Calculated properties

r2SCAN gives monoclinic Y2CoP in P2_1/m a bare plasma frequency ωpl of 1.17 eV, an rms band velocity at the Fermi level of 1.82 ×10⁵ m/s, an electrical resistivity times electron MFP of 74.3 ×10⁻¹⁶ Ω m², a smallest principal plasma frequency of 1.05 eV, a maximum plasma energy ħω_p of 1.34 eV and a ρ × λ (best axis) of 59.1 ×10⁻¹⁶ Ω m². r2SCAN predicts that Y5SeS4 in C2/m has a bare plasma frequency ωpl of 5.14 eV, an rms band velocity at the Fermi level of 7.06 ×10⁵ m/s, an electrical resistivity times electron MFP of 14.1 ×10⁻¹⁶ Ω m², a smallest principal plasma frequency of 4.47 eV, a maximum plasma energy ħω_p of 5.53 eV and a ρ × λ (best axis) of 12.6 ×10⁻¹⁶ Ω m². r2SCAN gives Cu3Se2Br in Cc a bare plasma frequency ωpl of 2.83 eV, an rms band velocity at the Fermi level of 3.14 ×10⁵ m/s, an electrical resistivity times electron MFP of 20.9 ×10⁻¹⁶ Ω m², a smallest principal plasma frequency of 2.77 eV, a maximum plasma energy ħω_p of 2.94 eV and a ρ × λ (best axis) of 20.0 ×10⁻¹⁶ Ω m². r2SCAN predicts that Ti4V2Al3C3 in C2/c has a bare plasma frequency ωpl of 2.56 eV, an rms band velocity at the Fermi level of 2.71 ×10⁵ m/s, an electrical resistivity times electron MFP of 22.6 ×10⁻¹⁶ Ω m², a smallest principal plasma frequency of 2.38 eV, a maximum plasma energy ħω_p of 2.68 eV and a ρ × λ (best axis) of 22.2 ×10⁻¹⁶ Ω m². r2SCAN gives tetragonal WFePd14 in P4/mmm a bare plasma frequency ωpl of 3.85 eV, an rms band velocity at the Fermi level of 2.94 ×10⁵ m/s, an electrical resistivity times electron MFP of 12.1 ×10⁻¹⁶ Ω m², a smallest principal plasma frequency of 3.38 eV, a maximum plasma energy ħω_p of 4.06 eV and a ρ × λ (best axis) of 11.5 ×10⁻¹⁶ Ω m². r2SCAN gives tetragonal Rh2CuZn3 in P4/mmm a bare plasma frequency ωpl of 5.64 eV, an rms band velocity at the Fermi level of 7.84 ×10⁵ m/s, an electrical resistivity times electron MFP of 12.5 ×10⁻¹⁶ Ω m², a smallest principal plasma frequency of 4.92 eV, a maximum plasma energy ħω_p of 5.96 eV and a ρ × λ (best axis) of 10.8 ×10⁻¹⁶ Ω m². r2SCAN predicts that tetragonal TiV4Mo5 in P4/mmm has a bare plasma frequency ωpl of 6.72 eV, an rms band velocity at the Fermi level of 5.26 ×10⁵ m/s, an electrical resistivity times electron MFP of 6.43 ×10⁻¹⁶ Ω m², a smallest principal plasma frequency of 5.75 eV, a maximum plasma energy ħω_p of 7.15 eV and a ρ × λ (best axis) of 5.66 ×10⁻¹⁶ Ω m². r2SCAN gives tetragonal V4Cr3Al in P4/mmm a bare plasma frequency ωpl of 3.50 eV, an rms band velocity at the Fermi level of 2.80 ×10⁵ m/s, an electrical resistivity times electron MFP of 11.9 ×10⁻¹⁶ Ω m², a smallest principal plasma frequency of 3.41 eV, a maximum plasma energy ħω_p of 3.67 eV and a ρ × λ (best axis) of 11.1 ×10⁻¹⁶ Ω m².